DFT results

Compound & Space group & System & measured & Functional & Remark & Result \\
\hline
RbBaMnS$_{4}$ & P2$_{1}$/m & - & - & r2SCAN+rVV10 & - & DOS effective mass m$_{d}$* of the conduction band 0.68 m0; CB effective density of states at 300 K 1.4e+19 cm^-3; E(next same-spin CB) − E(lowest CB) 0.20 eV; energy separation to the opposite-spin conduction band minimum 0.93 eV; valence-band hole effective mass 1.6 m0; m$_{h}$* (DOS) 1.6 m0 \\
LiSr$_{2}$Al(CN$_{2}$)$_{4}$ & C2/c & - & - & r2SCAN shifted to the HSE06 gap & - & long-wavelength refractive index 1.80; high-frequency dielectric constant 3.23; optical constant n at 589 nm 1.83; birefringence Δn at long wavelengths 0.558; birefringence at 589 nm 0.601; Abbe number 35 \\
δ-dinickel silicide & - & - & linear thermal expansion coefficient = 16.5 10⁻⁶/K (298 K) & r²SCAN & - & average linear thermal expansion coefficient at 100 K 6.0 ppm/°C; average linear thermal expansion coefficient at 200 K 9.7 ppm/°C; average linear thermal expansion coefficient at 300 K 10.9 ppm/°C; average linear thermal expansion coefficient at 400 K 11.4 ppm/°C; average linear thermal expansion coefficient at 500 K 11.7 ppm/°C; average linear thermal expansion coefficient at 700 K 11.9 ppm/°C \\
CaLa$_{2}$P & R$\bar{3}$m & - & - & r2SCAN+rVV10 & - & theoretical bandgap 0.0 eV \\
CrSbTe & P2$_{1}$3 & - & - & r²SCAN & - & average volume per atom 25 Å^3/atom \\
Cu$_{2}$InGe & P2$_{1}$/m & - & - & r²SCAN & - & second-order elastic constant C$_{11}$ 149 GPa; second-order elastic constant C$_{12}$ 73.4 GPa; second-order elastic constant C$_{13}$ 86.8 GPa; second-order elastic constant C$_{22}$ 155 GPa; second-order elastic constant C$_{23}$ 59.5 GPa; second-order elastic constant C$_{33}$ 104 GPa \\
SnSe(100) (Pnma) on top of ZnSe(110) (F$\bar{4}$3m) & - & - & - & r2SCAN+rVV10 with HSE06 band edges & - & valence band step from ZnSe to SnSe 1.41 eV; conduction band step from ZnSe to SnSe 0.05 eV \\
La$_{3}$Ni$_{2}$P$_{2}$N$_{3}$ & I4/mmm & - & - & r²SCAN & - & spectral position of the reflectivity minimum 710 nm; reflectance at the dip 23 % \\
I41/amd TiO2(101) on F-43m ZnS(110) & - & - & - & r2SCAN+rVV10 & - & work of separation W$_{sep}$ 0.969 J m-2; shortest interatomic distance across the interface 2.01 Å; interface dipole potential step ΔV -0.279 eV \\
perovskite calcium iridate & - & neutral vacancy on the Ca sublattice (V$_\text{Ca}$), Ca-rich & - & r²SCAN & - & formation energy of the unrelaxed defect 7.76 eV; change in total magnetic moment 2.1 μB \\
Ge_Ga substitutional defect at the interface between NiAl(001) and GaAs(001) & - & sheet concentration of 0.78×10¹⁴ atoms/cm² & - & r²SCAN & an idealized interface; this method failed its lab check on Si and Ge & change in n-type Schottky barrier height (doped − undoped) -0.20 eV \\
Sb$_{2}$ScAlO$_{6}$ & R3m & - & - & PBEsol & - & ε(0) 15 \\